Calculated properties

Calculations on 155Gd Mössbauer spectroscopy of KGdCl4 (space group P-1, no. 2) with r2SCAN+rVV10 yield a Gd isomer shift relative to the SmPd3 source of 0.57 mm/s, a Gd quadrupole coupling constant of -4.32 mm/s, a gadolinium electric field gradient (Vzz) of -9.81 ×10²¹ V/m² and an asymmetry parameter η of the Gd EFG tensor of 0.79.